Simulation summary

formula & symmetry & method & result \\
\hline
Al2AsP & R3m & SevenNet-l3i5 (machine-learned potential) & unit cell volume (hexagonal axes, 12 atoms) 264.1 Å³ \\
Pb2Sb2S3Po2 & P-3m1, #164 & r²SCAN+rVV10 & cell volume 260.3 Å³; number of formula units Z 1; volume per atom 28.92 Å³ \\
Ir2AuZn3 & P4/mmm, #123 & DFT-HSE06 & volume of the unit cell 85.63 Å³; number of atoms in the cell 6 \\
Sc2Mn3Si & C2, #5 & DFT-r2SCAN & unit-cell volume (Z = 2) 197.3 Å³ \\
matlockite-type BaFCl & P4/nmm, #129 & rev-vdW-DF2 & cell volume V 138.2 Å³; number of atoms in the cell 6; volume per atom 23.04 Å³ \\
Ba2SiSe2S2 & P21/m, #11 & DFT-HSE06 & volume of the unit cell 406.8 Å³; number of atoms in the cell 14 \\
BP & P63/mmc, #194 & r²SCAN+rVV10 & unit-cell volume (4 atoms) 65.12 Å³ \\
Y4Mg3In14Sn3N24 & P3 & DFT-r2SCAN & unit cell volume 731.0 Å³; number of formula units Z 1 \\
AgBiAuTe3 & P21/m & r²SCAN+rVV10 & cell volume V (Z = 2) 343.4 Å³ \\
Sm2Ir2Ga & Immm, #71 & DFT-r2SCAN & cell volume V (10 atoms) 208.6 Å³; volume per atom 20.86 Å³ \\
Ti2Ni3As4 & C2/m, #12 & r²SCAN+rVV10 & unit cell volume (Z = 2) 273.6 Å³ \\
Ge2SbGaSe5 & P3m1 & rVV10 & unit cell volume (Z = 1) 221.8 Å³ \\